Simulation summary

CaTi4(PO4)6 in R-3, electrons by r2SCAN with spin–orbit coupling (remark: The electrons are so heavy that they may hop rather than move in bands, which the calculation assumes) => Seebeck coefficient at 900 K (doping 1e+18 per cm³) -880 μV/K, Seebeck coefficient at 900 K (doping 1e+19 per cm³) -681 μV/K, Seebeck coefficient at 900 K (doping 1e+20 per cm³) -483 μV/K, Seebeck coefficient at 900 K (doping 1e+21 per cm³) -284 μV/K